Calculated properties

Sr0.5Pb0.5TiO3/PbHf0.25Ti0.75O3 on SrTiO3(001) by a dielectric-dependent hybrid+SOC -> hole barrier from the first layer into the second 0.011 eV, calculated first layer's gap 2.535 eV, calculated second layer's gap 2.447 eV
Tl3Nd2HoS6 (space group C2/m) by r2SCAN+rVV10 shifted to the HSE06 gap -> refractive index at long wavelengths 2.59, electronic permittivity 6.70, refractive index at 589 nm 2.78, birefringence at long wavelengths 0.046, birefringence at 589 nm 0.058, onset of direct absorption at 1 per μm 3.01 eV
Cl4 Pb1 Sn1 (space group P21/c) by r2SCAN+rVV10 -> energy of formation -1.3 eV/atom
C16H12CdN2O8 (space group P2/c) by r2SCAN+rVV10 -> mean electron mass 6.80 m_e
C10H16ClNO (space group P21) by HSE06 -> calculated least direct gap 5.17 eV, calculated band gap with spin-orbit coupling 5.17 eV
Al6 Au1 Cu1 La2 (space group P4mm) by r²SCAN -> electrons per atom (filled shells, La 5d) 2.3, band centre from the Fermi level (filled shells, La 5d) -2.13 eV, electrons per atom (filled shells, La 4f) 0.1, band centre from the Fermi level (filled shells, La 4f) -1.63 eV, electrons per atom (filled shells, Cu 3d) 9.7, band centre from the Fermi level (filled shells, Cu 3d) -3.57 eV
Mg2 N4 Si1 Sn1 (space group I-42m), neutral Mg vacancy, magnesium-rich environment by r²SCAN -> unrelaxed formation energy 6.89 eV, change of net moment 2 μB
GaAlBAs3 (space group Imm2), (100) surface, 3.8 Å film by r²SCAN -> surface electron affinity 3.7 eV
rhombohedral MoS2(0001) on top of CaF2(111) by r2SCAN+rVV10 -> work of separation 0.244 J/m², shortest distance across 3.05 Å, interface dipole 0.0887 eV
wurtzite mercury selenide by r²SCAN -> lowest optical phonon at the zone centre (negative if imaginary) 18.48 cm⁻¹
Ca1 O5 Si1 Sn1 (space group C2/c), hole transport by r2SCAN+SOC -> highest power factor over relaxation time (300 K) 15 ×10¹⁰ W/(m K² s), highest power factor over relaxation time (600 K) 21 ×10¹⁰ W/(m K² s), highest power factor over relaxation time (900 K) 22 ×10¹⁰ W/(m K² s)
Hf2GaAl (space group Amm2) by r²SCAN -> states at the Fermi level per eV per atom of its element (Hf 5d) 0.80, states at the Fermi level per eV per atom of its element (Ga 4s) 0.016, states at the Fermi level per eV per atom of its element (Ga 4p) 0.17, states at the Fermi level per eV per atom of its element (Al 3p) 0.16
TiN(001) on top of Ta-terminated Ta2AlC(0001) (211 MAX type) by r2SCAN+rVV10 -> work of separation 2.84 J/m², work of adhesion (at most twice the metal's surface energy) 2.84 J/m², contact angle 53.6 degrees, spacing 2.16 Å
LiPd(10-11) on top of bcc W(110) by r2SCAN+rVV10 -> work of separation 3.43 J/m², shortest distance across 2.60 Å, contact potential -1.24 eV
Er1 Se2 Tl1 (space group R-3m), T/K = 600 by r2SCAN+rVV10 -> lattice thermal conductivity 0.74 W/(m K), isotopically pure lattice thermal conductivity 0.75 W/(m K), lattice thermal conductivity in 100 nm grains 0.64 W/(m K), lattice thermal diffusivity 0.50 mm²/s, isochoric heat capacity 1.48 MJ/(m³ K), heat capacity weighted anharmonic linewidth percent of frequency 6.8
As1 Ca5 In2 (space group I4/mcm) by r²SCAN -> quadrupole coupling size (As) 10.8 MHz, highest NQR line (As) 5.42 MHz